First-principles data

Calculations on Ir5Pt3 [No. 123] with BEEF-vdW yield a unit-cell volume of 121.0 Å³ and a number of formula units Z of 1.

Calculations on PdAu6In [No. 139] with PET-OMat-S (machine-learned potential) yield a cell volume (Z = 2) of 287.3 Å³.

With DFT (r2SCAN), we obtain for Tm2MgC [No. 166] a conventional cell volume (hexagonal axes) of 268.6 Å³ and a number of formula units Z of 3.

With DFT (r2SCAN), we obtain for BaGaSiH [No. 156] a unit-cell volume (Z = 1) of 83.04 Å³.

Calculations on CrZn3P4 [No. 14] with r²SCAN+rVV10 yield a conventional cell volume (Z = 4) of 545.6 Å³.

Calculations on Ta4NbC5 [No. 139] with PET-OMAD-S (machine-learned potential) yield a unit cell volume of 219.1 Å³ and a number of formula units Z of 2.

Calculations on Li3W4O12 [No. 229] with DFT (PBEsol) yield a unit cell volume of 453.2 Å³ and a number of formula units Z of 2.

With r²SCAN+rVV10, we obtain for KNa2GdBr6 [No. 146] a unit cell volume (hexagonal axes) of 972.0 Å³, a number of atoms in the cell of 30 and a volume per atom of 32.40 Å³.

Calculations on LiMgZnNb3N6 [No. 5] with DFT (r2SCAN) yield a volume of the conventional unit cell (Z = 2) of 249.8 Å³.

With DFT (PBE), we obtain for HfTiCN [P3m1] a unit cell volume of 44.64 Å³ and a number of formula units Z of 1.

With DFT (r2SCAN), we obtain for InVO4 [I41/a] a cell volume V (Z = 4) of 262.7 Å³.

Calculations on HgBeZn2S2Se2 [No. 3] with hybrid DFT (HSE06) yield a volume of the unit cell (8 atoms) of 170.0 Å³ and a volume per atom of 21.25 Å³.